DFT results

* Ti2O(PO4)2 (space group P-1, triclinic), T = 600 K: DFT-r2SCAN C_V per unit volume 2.34 MJ/(m³ K)
* CuS2O7 (space group P-1), at 300 K: DFT-r2SCAN C_V per unit volume 1.94 MJ/(m³ K)
* KZn2(BO3)Br2 (space group R32, rhombohedral), T = 300 K: DFT-r2SCAN C_V per unit volume 1.44 MJ/(m³ K)
* CaB5O7F3 (space group Cmc21), at 300 K: DFT-r2SCAN C_V per unit volume 2.21 MJ/(m³ K)
* nickel(II) thiocyanate (Ni(SCN)2) (space group C2/m, monoclinic), T = 300 K: r²SCAN+rVV10 C_V per unit volume 1.95 MJ/(m³ K)
* szomolnokite (FeSO4·H2O) (space group C2/c), at 300 K: r²SCAN+U C_V per unit volume 2.35 MJ/(m³ K)
* V2Te2O7F2 (space group P-1, triclinic), T = 300 K: r²SCAN+U+rVV10 C_V per unit volume 2.48 MJ/(m³ K)
* Y2(CN2)3 (space group R-3c), at 300 K: DFT-r2SCAN C_V per unit volume 1.68 MJ/(m³ K)
* RbWO(P2O7) (space group P21/c, monoclinic), T = 300 K: r²SCAN+U C_V per unit volume 1.86 MJ/(m³ K)
* Dy3(SeO3)4F (space group P63mc, hexagonal), T = 300 K: DFT-r2SCAN C_V per unit volume 2.04 MJ/(m³ K), 3rd-order/2nd-order force ratio in percent for thermal displacements with classical statistics 15
* Rb3Sr2NpO6 (space group C2/m), at 600 K: DFT-r2SCAN C_V per unit volume 2.16 MJ/(m³ K)